Computed values

crystal & space group & theory & result \\
\hline
Zr2CoGa3 & P6_3/mmc & r²SCAN & unit-cell volume 191.1 Å³; number of atoms in the cell 12; volume per atom 15.92 Å³ \\
BaPdMnGa & Cm & r²SCAN & unit-cell volume 199.7 Å³; number of formula units Z 2; volume per atom 24.97 Å³ \\
KUTiTe5 & Pmma & r2SCAN+rVV10 & unit-cell volume (16 atoms) 515.5 Å³; volume per atom 32.22 Å³ \\
PrLuAgZn & P4mm & SevenNet-l3i5 (machine-learned potential) & unit-cell volume (Z = 1) 96.16 Å³; volume per atom 24.04 Å³ \\